crystal & symmetry & system & functional & result \\
\hline
Sn₂CdPb₂S₅ & R3̄m & (0001)-plane biaxial strain: +1.5%, cell clamped out of plane & r2SCAN meta-GGA & lowest zone-center optical phonon frequency (negative if imaginary) -50.39 cm-1 \\
Ga₅P₃Sb₂ & Imm2 & - & PET-OMAD-S (machine-learned potential) & lowest zone-center optical phonon frequency (negative if imaginary) 47.55 cm-1; κ_l,avg (300 K) 14.19 W m-1 K-1; orientation-averaged phonon thermal conductivity at 300 K for isotopically pure material 14.51 W m-1 K-1 \\
Ga2TaSbO8 & Cmmm & - & DFT (PBEsol) & lowest zone-center optical phonon frequency (negative if imaginary) 49.18 cm-1; orientationally averaged electronic relative permittivity ε_r,∞ 4.948; long-wavelength index of refraction (isotropic average) 2.224 \\
Zn₂HgSeTe₂ & Imm2 & uniaxially strained by +1% along [010] & HISS & lowest zone-center optical phonon frequency (negative if imaginary) 33.33 cm-1 \\
SiSbH & P3m1 & - & SevenNet-0+D3(BJ) (machine-learned potential) & lowest zone-center optical phonon frequency (negative if imaginary) 262.7 cm-1 \\
CaSnO3 & Cmcm & -1% uniaxial strain along [100] & DFT (PBEsol) & lowest zone-center optical phonon frequency (negative if imaginary) 85.88 cm-1; orientationally averaged electronic relative permittivity ε_r,∞ 4.313; long-wavelength index of refraction (isotropic average) 2.077 \\
CdNaCsO₂ & C2/m & - & DFT (PBEsol) & lowest zone-center optical phonon frequency (negative if imaginary) 39.20 cm-1 \\
ZnCd₃Se₃Te & Pm & -2.4% biaxial strain parallel to (010) & Stillinger-Weber (force field) & lowest zone-center optical phonon frequency (negative if imaginary) 68.32 cm-1 \\
infinite-layer CuCaO₂ & - & - & MACE-MPA-0 (machine-learned potential) & lowest zone-center optical phonon frequency (negative if imaginary) 104.7 cm-1 \\
Ga₂Zr₃Ti & Fmm2 & - & DFT (PBEsol) & lowest zone-center optical phonon frequency (negative if imaginary) 81.05 cm-1; EPC constant λ 0.424; electron mean free path at 300 K 3.270 nm \\
BiSnIn₂Cu & P3m1 & - & HISS & lowest zone-center optical phonon frequency (negative if imaginary) 37.87 cm-1 \\
Al₄AsSb₃ & P3m1 & uniaxially strained by -1.5% along [0001] & r2SCAN meta-GGA & lowest zone-center optical phonon frequency (negative if imaginary) 43.56 cm-1; κ_l,avg (300 K) 33.31 W m-1 K-1; in-plane (⊥ c) lattice thermal conductivity at 300 K 36.63 W m-1 K-1; c-axis phonon thermal conductivity κ_ph at T = 300 K 26.65 W m-1 K-1; orientation-averaged phonon thermal conductivity at 300 K for isotopically pure material 34.03 W m-1 K-1 \\
Al₂InN₃ & P3m1 & - & r2SCAN meta-GGA & lowest zone-center optical phonon frequency (negative if imaginary) 62.57 cm-1 \\
rock-salt ScN & Fm-3m & +1.5% uniaxial strain along [111] & r2SCAN meta-GGA & lowest zone-center optical phonon frequency (negative if imaginary) 289.3 cm-1 \\
NiCo2Al3 & P4/mmm & - & PET-OMat-S (machine-learned potential) & lowest zone-center optical phonon frequency (negative if imaginary) 154.4 cm-1 \\
Bi₂Au₂O₂SSe & P4mm & - & rev-vdW-DF2 & lowest zone-center optical phonon frequency (negative if imaginary) -111.0 cm-1 \\